Task: estimate the r2SCAN with HSE06 band edges result for interstitial Ca in two-layer pseudowollastonite (CaSiO3) in C2/c (in the growth that favours it most).
Answer: defect formation energy at the valence band maximum (q = +2) -5.95 eV and defect formation energy at the valence band maximum (q = 0) 5.54 eV